At the r2SCAN+rVV10 level, Al2GaSb3 (space group Cc) shows a % change in a per 1% change in cell volume of 0.33, a Δb/b (%) per 1% ΔV/V of 0.34 and a Δc/c (%) per 1% ΔV/V of 0.33. At the r2SCAN level, MgSr3Sb2O9 (space group P-3m1) shows a % change in a per 1% change in cell volume of 0.34 and a Δc/c (%) per 1% ΔV/V of 0.32.